DFT results

Calculations on pyrochlore yttrium pyrogermanate (space group Fd-3m) with HSE yield a magnetic moment per atom of 0.00 μB/atom.

Calculations on Na3AmBr6 (space group R3) with r2SCAN+rVV10 yield a magnetic moment per atom of 0.60 μB/atom.

Calculations on Zr2MnB2 (space group P4/mbm) with r²SCAN yield a magnetic moment per atom of 0.00 μB/atom.

Calculations on MgFe3Rh4 (space group Pmmm) with r²SCAN yield a magnetic moment per atom of 1.71 μB/atom.

Calculations on Li3Cu2W4O16 (space group P1) with r²SCAN yield a magnetic moment per atom of 0.00 μB/atom.

Calculations on MnNiV2O7 (space group C2) (uniaxial strain ε = -4.5% along [001]) with GGA-PBEsol (remark: not the ground state) yield a magnetic moment per atom of 0.64 μB/atom.

With r²SCAN, we obtain for LiNbN2 (space group R-3m) a magnetic moment per atom of 0.00 μB/atom.

With r2SCAN+U, we obtain for RbNa2NpCl6 (space group R3) a magnetic moment per atom of 0.40 μB/atom.

Calculations on Mg2Ge2SbP3 (space group C2) with HSE yield a magnetic moment per atom of 0.00 μB/atom.

Calculations on Pd2MnGa (space group Fm-3m) with optB86b-vdW yield a magnetic moment per atom of 1.03 μB/atom.

Calculations on LaYFe2C4 (space group P1) (1:1 superlattice) with r²SCAN yield a magnetic moment per atom of 0.32 μB/atom.

Calculations on UCoSn(10-10) (space group P-62m) (d_slab = 12.0 Å) with r²SCAN (remark: doubtful) yield a magnetic moment per atom of 0.73 μB/atom.